Computed values

r2SCAN+U+rVV10 gives KPbVBr₆ [P3̄1c] a distance to the convex hull of 45 meV/atom, a mass per unit volume of 4.26 g/cc and a formation energy with SOC of -1.191 eV atom⁻¹. r2SCAN+U predicts that Pb₂CeFeO₆ [R3] has a distance to the convex hull of 198 meV/atom and a mass per unit volume of 8.18 g/cc. r2SCAN+rVV10 predicts that CsPr2Ag3Te5 [Cmcm] has a phonon free energy F_ph(50 K) of 15 meV/atom, a phonon free energy F_ph(100 K) of 6 meV/atom, a phonon free energy F_ph(200 K) of -27 meV/atom, a phonon free energy F_ph(298 K) of -73 meV/atom, a phonon free energy F_ph(600 K) of -255 meV/atom and a phonon free energy F_ph(1000 K) of -558 meV/atom. r2SCAN meta-GGA predicts that Sr₅Cu₂O₈ [I4/mmm] has a magnetization M of 0.0 Bohr magnetons per atom. r2SCAN meta-GGA predicts that NiS [P4₂/mnm] has an optical absorption per unit volume of a small spherical particle in water between 400 and 700 nm of 33 μm²/μm³ and an optical absorption per unit volume of a small spherical particle in water between 700 and 1350 nm of 4.6 μm²/μm³. r2SCAN meta-GGA predicts that Ni2TiAl [Fm-3m] (remark: without LO-TO splitting) has a highest phonon wavenumber at q = 0 (without LO–TO splitting) of 331 1/cm. r2SCAN+rVV10 predicts that I4/mmm tungsten disilicide (001) on an I4̄2d CuPN₂(101) substrate (remark: this method failed a lab check: work of separation) has an interfacial work of separation of 2.86 J/m². r2SCAN+rVV10 gives Rb₂PtSeS [Imm2] a C11 of 118 GPa, a C12 of 17.8 GPa, a C13 of 26.7 GPa, a C22 of 58.6 GPa, a C23 of 20.9 GPa and a C33 of 52.5 GPa. r2SCAN meta-GGA gives Al₂TeS₂ [Cc] an optical dielectric constant calculated with r2SCAN of 5.64. DFT-LDA predicts that a neutral vacancy on the copper sublattice in Ba₃Mg₂Cu₂Sb₄ [P3̄m1] (supercell of 44 atoms) (remark: doubtful: the moment doesn't fit the electron count, so bands are partly filled on this k-mesh) has a net μ_spin per cell of 0.511 μ_B and a maximum local spin moment of 0.083 μ_B. MACE-MPA-0 (a learned potential that was trained on PBE), at its own relaxed structure and not DFT's gives C14 CaMg₂ a ΔH_f of -0.1 eV atom⁻¹. Experiment gives it a formation enthalpy of -40.2 kJ/mol (Laves phase, 298 K, Sn solution calorimetry). mBJ gives ordered In₀.₂Ga₀.₂Al₀.₆N [R3m] a harmonic average of the effective mass of holes over crystal directions of 0.884 mₑ. r2SCAN meta-GGA gives a (111)-oriented surface of CaPd₃O₄ [Pm3̄n] a γ_surf of 1.6 J/m². r2SCAN meta-GGA gives Cu4AuBi [F-43m] an electronic density of states N(E_F) with SO coupling of 0.24 per eV per atom. r2SCAN meta-GGA predicts that Sm2SCl4 [C2/c] has an average phonon frequency of the Sm atoms of 107 1/cm, an average phonon frequency of the S atoms of 250 1/cm and an average phonon frequency of the Cl atoms of 164 1/cm. r2SCAN+rVV10 predicts that HoInS₂ [R3̄m] has a volume per atom of 25 A^3/atom. Boltzmann equation in r2SCAN+rVV10, with S's mass set to 79 gives ordered ZnTe₀.₂₅S₀.₇₅ [R3m] (temperature: 300, grain: 20, mass of: S, mass: 79.0) an orientation-averaged phonon thermal conductivity at 300 K from the Boltzmann transport equation using r²SCAN and a modified mass for one element of 11.76 W/mK, a largest eigenvalue of κ_lat (r2SCAN, phonon BTE, T = 300 K, one element's mass altered) of 12.94 W/mK, a lattice thermal conductivity along the least conductive direction at 300 K (BTE, r2SCAN, one element's atomic mass modified) of 9.40 W/mK, a κ_L,max/κ_L,min at 300 K (r²SCAN, BTE, mass of one element modified) of 1.38, an isotopically pure average lattice thermal conductivity at 300 K (r2SCAN, BTE, one element's mass changed) of 12.27 W/mK and a mean phonon Γ/ω at 300 K (r2SCAN BTE, atomic mass of one species altered) of 0.90 %. r2SCAN+U shifted to the HSE06 gap gives ZnFe4F12 [C2/m] a theoretical E_onset − E_g of 0.02 eV, a linear absorption coefficient (direct transitions, 589 nm) of 0.00 per μm and a maximum theoretical PV efficiency for a 0.5-micrometer-thick absorber (direct absorption only) of 4.5 %. r2SCAN+rVV10 predicts that Ba₈GeN₂ [C2/m] has a ΔH_f of -0.4 eV atom⁻¹. r2SCAN meta-GGA predicts that PbZrO₃ [Cm] has an average phonon frequency of the Pb atoms of 68 1/cm, an average phonon frequency of the Zr atoms of 223 1/cm and an average phonon frequency of the O atoms of 362 1/cm. r2SCAN meta-GGA predicts that Ta₂Rh₂GaSb [I4̄2d] has a conduction-band density-of-states effective mass of 0.45 mₑ, a conduction-band effective DOS at 300 K of 7.7e+18 cm^-3, an energy separation to the next conduction band of 0.00 eV, an effective mass (holes) of 0.73 mₑ, a valence-band density-of-states effective mass of 1.3 mₑ and a N_V (300 K) of 3.9e+19 cm^-3. r2SCAN meta-GGA gives ordered Sr₀.₇₅Ca₀.₂₅Se₂ [P2] a volume per atom of 29 A^3/atom. PET-MAD-S 1.6 (machine-learned potential) predicts that In2Si2S3O3 [P1] (+2% uniaxial strain along [001]) has a lowest optical phonon frequency at Γ (imaginary shown as negative) of 62.93 1/cm. WC gives MoCo5 [P-62m] a density of states N(E) averaged over approximately E_F ± 0.2 eV of 1.144 states/eV per atom, a spin polarization ratio near the Fermi energy of -17.70 % and a maximum local spin moment of 0.982 μ_B. r2SCAN+rVV10 predicts that SnO₂–ZnO–ZrO₂ glass (47 mol% SnO₂, 30 mol% ZnO, 23 mol% ZrO₂) (remark: a learned potential made the glass; this method failed its lab check; its conductivities tend to be low) has a harmonic (Allen-Feldman) thermal conductivity at 100 K of 0.464 W/mK, a harmonic (Allen-Feldman) thermal conductivity at 150 K of 0.630 W/mK, a harmonic (Allen-Feldman) thermal conductivity at 200 K of 0.747 W/mK, a harmonic (Allen-Feldman) thermal conductivity at 250 K of 0.828 W/mK, a harmonic (Allen-Feldman) thermal conductivity at 400 K of 0.954 W/mK and a harmonic (Allen-Feldman) thermal conductivity at 500 K of 0.992 W/mK. r2SCAN+rVV10 shifted to the HSE06 gap predicts that BiCdO₂I [P2₁/m] has a n(0) of 2.29, a high-frequency dielectric constant of 5.25, a refractive index at a wavelength of 589 nm of 2.40, a Δn(λ → ∞) of 0.120, a birefringence (λ = 589 nm) of 0.139 and an Abbe number (ν_d) of 15. HSE06 hybrid DFT gives C₂H₇ClN₄S [P2₁/c] a theoretical band gap of 4.0 eV. r2SCAN meta-GGA predicts that Au₂RhIn [P4/mmm] has a volume per atom of 17 A^3/atom. HSE06 + spin-orbit coupling predicts that Ca2InN [Cmcm] has an undoped thermopower at 300 K with ∇T along c of 17 μV/K, an undoped thermopower at 600 K with ∇T along c of 20 μV/K and an undoped thermopower at 900 K with ∇T along c of 18 μV/K. r2SCAN+rVV10 gives P-4m2 InGaP2(001) [zincblende (100)] on R-3m Ba2NF(10-14) a shortest distance across the interface of 1.85 Å. r2SCAN meta-GGA predicts that BaPd₄Si₄ [I4/m] has a d_NN(Pd–Si) of 2.42 Å and a d_NN(Ba–Pd) of 3.25 Å. r2SCAN+rVV10 predicts that C₅H₃N₃O₂ [P2₁/c] has a m_e* (9° from [001]) of 1.4 mₑ, an electron m* (∥ b) of 2.0 mₑ and a m_e* (9° from a*) of 5.6 mₑ.